DFT results

| crystal | symmetry | functional | unit-cell volume (Z = 4) [Å³] | volume per atom [Å³] |
|---|---|---|---|---|
| orthorhombic RhCu2 | Cmcm | MACE-MPA-0 (machine-learned potential) | 153.9 | 12.83 |